Y7Ni2TeSe [Imm2] | DFT-HSE06 | volume of the unit cell (Z = 2) 564.1 Å³ | volume per atom 25.64 Å³
cadmium polonide [F$\bar{4}$3m, no. 216] | DFT-r2SCAN | volume of the unit cell 307.8 Å³ | number of formula units Z 4